Calculations on layered hexagonal scandium mononitride with GGA-PBEsol yield a unit cell volume of 52.54 Å³ and a number of atoms in the cell of 4. With GGA-PBEsol, we obtain for La2FeAlO6 (space group Fm-3m) (remark: doubtful) a unit-cell volume of 428.5 Å³ and a number of formula units Z of 4. With RPBE, we obtain for SnNbGe2 (space group P-4m2) a volume of the conventional unit cell of 118.0 Å³, a number of formula units Z of 1 and a volume per atom of 29.50 Å³. Calculations on PbAlO₄B (space group Pnma) with revPBE yield a cell volume V (28 atoms) of 350.0 Å³. With SCAN+rVV10, we obtain for Zn₂AuTa (space group Fm3̄m) a unit-cell volume of 239.4 Å³, a number of atoms in the cell of 16 and a volume per atom of 14.96 Å³. With GGA-PBEsol, we obtain for InRh₂Mg (space group Fm3̄m) a conventional cell volume of 246.5 Å³, a number of atoms in the cell of 16 and a volume per atom of 15.40 Å³. Calculations on Ga₄NAs₂Sb (space group I4̄2m) with HSE yield a cell volume (16 atoms) of 327.3 Å³. Calculations on Hf4Ni4BiSb3 (space group Fmm2) with r2SCAN+D3(BJ) yield a unit cell volume of 997.9 Å³ and a number of formula units Z of 4. Calculations on Sc2IrPtGa4 (space group Amm2) with r²SCAN yield a unit-cell volume (Z = 2) of 268.6 Å³. With r2SCAN+U, we obtain for CuFeO₅P (space group C2/c) a unit cell volume of 345.6 Å³ and a number of formula units Z of 4. Calculations on Pb₈ZrS (space group P3m1) with r²SCAN yield a unit cell volume (20 atoms) of 575.6 Å³. With GGA-PBEsol, we obtain for Al₅W (space group P6₃22) a volume of the unit cell (Z = 2) of 182.3 Å³ and a volume per atom of 15.19 Å³. With r²SCAN, we obtain for Re₂ZnN₄ (space group Imm2) a cell volume V (14 atoms) of 169.8 Å³ and a volume per atom of 12.13 Å³. With GGA-PBEsol, we obtain for NbCs₃O₈ (space group I4̄2m) a cell volume V (Z = 2) of 445.1 Å³ and a volume per atom of 18.55 Å³. Calculations on Sn₅MgO₆ (space group Pmm2) with r2SCAN+rVV10 yield a unit cell volume (12 atoms) of 205.4 Å³. Calculations on ZnNi₂Sc₃ (space group P4/mmm) with PET-OMat-S (machine-learned potential) yield a cell volume (6 atoms) of 100.7 Å³ and a volume per atom of 16.78 Å³.